Simulation summary

Zn$_{2}$Ba$_{2}$As$_{3}$ (No. 12) by r²SCAN+rVV10 -> energy above hull 22 meV/atom, cohesive energy 3.39 eV/atom, density 5.71 g/cm³
AuCoNa$_{4}$O$_{5}$ (No. 63) by r²SCAN+U -> energy above hull 12 meV/atom, density 4.99 g/cm³, formation energy with spin-orbit coupling -1.361 eV/atom
Cs3Ge2Cl7 (I4/mmm) by r²SCAN+rVV10 -> energy above hull 18 meV/atom, cohesive energy 3.34 eV/atom, density 3.51 g/cm³
AgN2O6 (P21/c) by r²SCAN+rVV10 -> energy above hull 0.0 meV/atom, cohesive energy 3.62 eV/atom, density 3.54 g/cm³